## PbZnTe2 (space group #160)
HSE06+D3 results
unit cell volume (hexagonal axes): 422.4 Å³
number of atoms in the cell: 12

## CuO (space group #62)
r2SCAN+D3(BJ)+SOC results
unit cell volume: 78.68 Å³
number of atoms in the cell: 8
volume per atom: 9.835 Å³

## CaZrMn4Si4 (space group #123)
r2SCAN results
unit cell volume (Z = 1): 152.9 Å³
volume per atom: 15.29 Å³

## AgCoSe2 (space group #122)
MACE-MPA-0 (machine-learned potential) results
unit cell volume: 364.8 Å³
number of formula units Z: 4

## CuAgAu2In2Al2Te8 (space group #5)
r2SCAN results
unit cell volume: 993.4 Å³
number of formula units Z: 2
volume per atom: 31.04 Å³

## MnAu4Cd3 (space group I4/mmm)
MACE-MPA-0 (machine-learned potential) results
unit cell volume (Z = 2): 301.5 Å³

## HfTiCo2W2 (space group #44)
HSE06 results
unit cell volume: 181.1 Å³
number of formula units Z: 2

## Y2HfTi3Ir4 (space group #21)
r2SCAN results
unit cell volume: 396.3 Å³
number of formula units Z: 2
volume per atom: 19.82 Å³